* Li9GeAsS (Imm2): DFT-HSE06 conventional cell volume 338.6 Å³, number of formula units Z 2, volume per atom 14.11 Å³
* orthorhombic Ba$_3$SSe$_2$ (Immm, #71): DFT-HSE06 conventional cell volume 422.6 Å³, number of atoms in the cell 12, volume per atom 35.22 Å³
* orthorhombic Sc$_3$W$_2$Se (Immm, #71): DFT-PBEsol conventional cell volume (12 atoms) 232.1 Å³
* rhombohedral AsP (R3m, #160): r²SCAN+rVV10 conventional cell volume (hexagonal axes) 114.5 Å³, number of atoms in the cell 6, volume per atom 19.09 Å³
* tetragonal HfNi$_2$Be$_2$ (I4/mmm, #139): DFT-r2SCAN conventional cell volume (Z = 2) 118.1 Å³, volume per atom 11.81 Å³
* TaAgGe2 (P4/nmm): DFT-PBEsol conventional cell volume (8 atoms) 131.0 Å³, volume per atom 16.37 Å³
* monoclinic Ba$_5$Sb$_2$P$_2$ (Cc, #9): DFT-PBEsol conventional cell volume (36 atoms) 1269 Å³, volume per atom 35.26 Å³
* KNO3 (R3m): DFT-PBE conventional cell volume (hexagonal axes) 248.9 Å³, number of atoms in the cell 15
* Ta2CrCo (Fm-3m): MACE-MPA-0 (machine-learned potential) conventional cell volume (16 atoms) 232.9 Å³
* GdCr2Si2 (I4/mmm): DFT-PBEsol conventional cell volume 154.8 Å³, number of atoms in the cell 10
* tetragonal B$_3$As$_2$Sb (P$\bar{4}$m2, #115): DFT-HSE06 conventional cell volume 179.5 Å³, number of atoms in the cell 12, volume per atom 14.95 Å³
* rhombohedral boron nitride: rev-vdW-DF2 conventional cell volume (hexagonal axes, Z = 3) 53.28 Å³
* monoclinic In$_5$GaN$_3$As$_3$ (Cm, #8): DFT-r2SCAN conventional cell volume (Z = 2) 490.2 Å³, volume per atom 20.42 Å³
* trigonal Al$_2$Hf$_3$N$_5$ (P3m1, #156): DFT-r2SCAN conventional cell volume (10 atoms) 130.9 Å³
* hexagonal Gd$_3$TiSb$_5$ (P6$_3$/mcm, #193): PBE+U conventional cell volume (18 atoms) 467.3 Å³, volume per atom 25.96 Å³
* rhombohedral Ag$_4$Sb$_3$S$_8$ (R$\bar{3}$m, #166): DFT-r2SCAN conventional cell volume (hexagonal axes) 1014 Å³, number of formula units Z 3